1. TaZr2Ge2 [P4/mbm]: the Boltzmann equation for a metal (r2SCAN, scaled by Ziman's formula, with PBEsol's spin-orbit correction) phonon-limited resistivity at 77 K by Ziman's formula in r2SCAN, with any correction for spin-orbit coupling 3.03 μΩ cm